DFT results

Compound, Space group, Case, Theory, Result
rhombohedral CaY3C6, "R3c, rhombohedral", -, r2SCAN, net moment 0.00 μB/atom
orthorhombic LaEu2Pt3Pb3, "Amm2, orthorhombic", -, r2SCAN, theoretical band gap with spin-orbit coupling 0.00 eV
trigonal In2Ga2As3Sb, "P3m1, trigonal", -0.8% [1-100] uniaxial strain, r2SCAN, volume 27.1 Å³/atom
orthorhombic HgCd3S4, "Pmn21, orthorhombic", -, r²SCAN+rVV10, bulk modulus 62 GPa
monoclinic NaGeVS3, "P21/m, monoclinic", -, r²SCAN+rVV10, theoretical band gap 0.33 eV
AgMoO2(PO4), P21/c, "interstitial Ag, in the growth that favours it most", r²SCAN with HSE06 band edges, formation energy with Fermi level at valence band top (charge +1) -1.64 eV; formation energy with Fermi level at valence band top (charge 0) 0.89 eV
cubic perovskite CsCdCl3, -, -, SevenNet-0+D3(BJ) (machine-learned potential), lowest optical phonon at the zone centre (negative if imaginary) 42.97 cm⁻¹
monoclinic BaLa2(Te3O8)(TeO3)2, "C2/c, monoclinic", temp. 300 K, r2SCAN, lattice thermal conductivity 0.98 W/(m K); isotopically pure lattice thermal conductivity 0.98 W/(m K); lattice thermal conductivity in 100 nm grains 0.89 W/(m K); lattice thermal diffusivity 0.49 mm²/s; isochoric heat capacity 2.00 MJ/(m³ K); heat capacity weighted anharmonic linewidth percent of frequency 4.9
tetragonal SrTiNiP2, "I-4m2, tetragonal", -, r2SCAN, nearest neighbours (Ni–P) 2.37 Å; nearest neighbours (Ti–P) 2.37 Å; nearest neighbours (Sr–P) 3.26 Å
"junction between LaScO3 and La0.5Bi0.5ScO3, pseudomorphic on LaScO3(001)", -, -, a dielectric-dependent hybrid with spin–orbit coupling, hole barrier from the first layer into the second -0.750 eV; theoretical first layer's gap 6.17 eV; theoretical second layer's gap 3.85 eV
monoclinic Fe6Ga2Al, "C2/m, monoclinic", -, r2SCAN, states at the Fermi level per eV per atom of its element (Fe 3d) 0.31; states at the Fermi level per eV per atom of its element (Ga 4s) 0.050; states at the Fermi level per eV per atom of its element (Ga 4p) 0.20; states at the Fermi level per eV per atom of its element (Al 3p) 0.18
RhZn3Sb3, P63/mmc, -, r²SCAN+rVV10, volume 20.4 Å³/atom